Calculated properties

NiHfF6 in R-3 was studied in harmonic phonons (r2SCAN, with PBEsol+U's Born charges), where its ratio of the lowest phonon gap's upper edge to its lower (1 if there is no gap) by r2SCAN equals 1.37, its zero-point energy by r2SCAN equals 51.4 meV per atom, its vibrational entropy at 298 K by r2SCAN equals 201.6 J/(mol K) and its harmonic heat capacity at 298 K by r2SCAN equals 167.2 J/(mol K). stannite-type Cu2CdSiTe4 was studied in r2SCAN+rVV10, harmonic, where its ratio of the lowest phonon gap's upper edge to its lower (1 if there is no gap) by r2SCAN equals 1.8, its zero-point energy by r2SCAN equals 26.2 meV per atom and its vibrational entropy at 298 K by r2SCAN equals 322.4 J/(mol K). ZrCu2Si2 in I4/mmm was studied in r2SCAN, harmonic, where its ratio of the lowest phonon gap's upper edge to its lower (1 if there is no gap) by r2SCAN equals 1.51, its zero-point energy by r2SCAN equals 43.7 meV per atom and its vibrational entropy at 298 K by r2SCAN equals 132.5 J/(mol K). LiTa3B8 in P6/mmm (element: Li) was studied in r2SCAN, harmonic, where its ratio of the lowest phonon gap's upper edge to its lower (1 if there is no gap) by r2SCAN equals 1.31, its zero-point energy by r2SCAN equals 90.2 meV per atom, its vibrational entropy at 298 K by r2SCAN equals 166 J/(mol K), its mean frequency of Li's vibrations by r2SCAN equals 297 cm⁻¹, its mean force constant of Li by r2SCAN equals 37 N/m and its root-mean-square displacement of Li along one axis at 0 K by r2SCAN equals 0.0911 Å. Within r2SCAN, harmonic, Ti3Al2O in P4132 is found to have a ratio of the lowest phonon gap's upper edge to its lower (1 if there is no gap) by r2SCAN of 1.02, a zero-point energy by r2SCAN of 55.0 meV per atom and a vibrational entropy at 298 K by r2SCAN of 117.6 J/(mol K). SbSe in Cmce was studied in r2SCAN+D4, harmonic, where its ratio of the lowest phonon gap's upper edge to its lower (1 if there is no gap) by r2SCAN equals 1.17, its zero-point energy by r2SCAN equals 21.4 meV per atom and its vibrational entropy at 298 K by r2SCAN equals 88.0 J/(mol K). Within r2SCAN+rVV10, harmonic, vanadia (V2O5) in P4/n is found to have a ratio of the lowest phonon gap's upper edge to its lower (1 if there is no gap) by r2SCAN of 1.2, a zero-point energy by r2SCAN of 76.9 meV per atom and a vibrational entropy at 298 K by r2SCAN of 130.2 J/(mol K). As measured, V2O5 (Pmmn) has a standard entropy of 31.3 cal/(mol K) (298.15 K). sodium technetate(VII) (NaTcO4) in P21/c was studied in r2SCAN+rVV10, harmonic, where its ratio of the lowest phonon gap's upper edge to its lower (1 if there is no gap) by r2SCAN equals 1.03, its zero-point energy by r2SCAN equals 69.3 meV per atom and its vibrational entropy at 298 K by r2SCAN equals 146.4 J/(mol K). Within r2SCAN, harmonic, Fe3GaGe2 in P6/mmm is found to have a ratio of the lowest phonon gap's upper edge to its lower (1 if there is no gap) by r2SCAN of 1, a zero-point energy by r2SCAN of 37.4 meV per atom and a vibrational entropy at 298 K by r2SCAN of 172.2 J/(mol K). Within r2SCAN, harmonic, Hf2CSb in P63/mmc is found to have a ratio of the lowest phonon gap's upper edge to its lower (1 if there is no gap) by r2SCAN of 2.47, a zero-point energy by r2SCAN of 42.9 meV per atom and a vibrational entropy at 298 K by r2SCAN of 120.4 J/(mol K). ordered Ta0.5Nb0.5Ni3 in Pmm2 was studied in r2SCAN, harmonic, where its ratio of the lowest phonon gap's upper edge to its lower (1 if there is no gap) by r2SCAN equals 1, its zero-point energy by r2SCAN equals 35.5 meV per atom, its vibrational entropy at 298 K by r2SCAN equals 116.8 J/(mol K) and its harmonic heat capacity per volume at 298 K by r2SCAN equals 3.2 MJ/(m³·K). Within r2SCAN, harmonic, WB in Cmcm is found to have a ratio of the lowest phonon gap's upper edge to its lower (1 if there is no gap) by r2SCAN of 1.85, a zero-point energy by r2SCAN of 66.7 meV per atom and a vibrational entropy at 298 K by r2SCAN of 42.4 J/(mol K). Experiment gives WB (tetragonal, I41/amd) a standard entropy of 33.1 J/(mol K) (298 K).